First-principles data

crystal & space group & theory & result \\
\hline
BaCaHf2O6 & Imm2 & DFT-PBE & cell volume V 279.8 Å³; number of formula units Z 2 \\
α-WB & I41/amd & DFT (r2SCAN) & unit-cell volume (16 atoms) 165.3 Å³ \\
Ba$_6$Bi$_2$O$_{11}$ & P1, no. 1 & DFT (r2SCAN) & unit cell volume (19 atoms) 353.4 Å³; volume per atom 18.60 Å³ \\
TaNbV$_4$ & F$\bar{4}$3m, no. 216 & SevenNet-0 (machine-learned potential) & volume of the unit cell 363.4 Å³; number of formula units Z 4 \\
AuO2F6 & P-1 & optB88-vdW & unit cell volume 112.8 Å³; number of formula units Z 1 \\
Sn3Se2Br2 & P21/m & r2SCAN+rVV10 & unit cell volume 414.4 Å³; number of atoms in the cell 14 \\
moissanite-6H (SiC) & - & LDA+SOC & unit-cell volume 122.6 Å³; number of formula units Z 6; volume per atom 10.21 Å³ \\
ordered Zr$_{0.5}$Ti$_{0.5}$C & P$\bar{3}$m1, no. 164 & DFT (r2SCAN) & unit cell volume (8 atoms) 92.26 Å³; volume per atom 11.53 Å³ \\
CsCaZnF$_6$ & C2/m, no. 12 & DFT (r2SCAN) & conventional cell volume (Z = 4) 591.8 Å³ \\
Sc$_4$As$_3$Se & Pm$\bar{3}$m, no. 221 & hybrid DFT (HSE06) & unit cell volume (8 atoms) 162.3 Å³; volume per atom 20.29 Å³ \\
Ga$_6$Te$_2$SSe$_3$ & P321, no. 150 & PBE+D3(BJ) & conventional cell volume (Z = 2) 622.3 Å³; volume per atom 25.93 Å³ \\
CdAlCl4 & P-1 & rVV10 & unit-cell volume 324.4 Å³; number of formula units Z 2; volume per atom 27.03 Å³ \\
La$_4$Ag$_2$As$_4$SO & Cm, no. 8 & hybrid DFT (HSE06) & unit cell volume (Z = 2) 582.1 Å³; volume per atom 24.26 Å³ \\
Ge$_2$In$_2$STe$_4$ & Cm, no. 8 & DFT (r2SCAN) & unit cell volume 539.1 Å³; number of formula units Z 2 \\
Cs$_3$RbO$_2$ & P$\bar{4}$m2, no. 115 & DFT-PBEsol & unit cell volume 169.7 Å³; number of formula units Z 1 \\
SnSiGe$_2$ & P3m1, no. 156 & PET-MAD-S 1.6 (machine-learned potential) & cell volume V 201.1 Å³; number of formula units Z 2 \\